First-principles data

Ti5Fe4In (P4/mmm) by r2SCAN meta-GGA → ε1 at 633 nm 3.9, imaginary part of the dielectric function at 633 nm 20